Simulation summary

## Ba2PI [No. 166]
r²SCAN+rVV10, harmonic results
maximum phonon frequency (r2SCAN): 248 1/cm
softest unstable phonon frequency calculated with the r2SCAN functional (negative, or 0 if there is none): 0 1/cm
frequency ω of the softest q = 0 optical phonon (r2SCAN with a dispersion correction, imaginary values given as negative): 61 1/cm
harmonic vibrational heat capacity at 298 K calculated with r2SCAN: 97.2 J/(mol K)
barium phonon band centre ω_av (r2SCAN): 83 1/cm
RMS displacement of Ba along one axis at 298 K (r2SCAN+rVV10): 0.114 Å